1. SrLa2YFe (space group P4/mmm): DFT-r2SCAN number of interstitial electrons per formula unit 0.05
2. Sr₂ZnSbAs (space group Cmc2₁): r2SCAN and r2SCAN+rVV10 static k value 16.8
3. MgZn₂As₂ (space group P3̄m1): r2SCAN+rVV10 net magnetic moment μ 0.00 μ_B/atom
4. AuAgF₆ (space group R3̄): DFT-r2SCAN lowest zone-centre optic mode frequency (negative when imaginary) 45.60 1/cm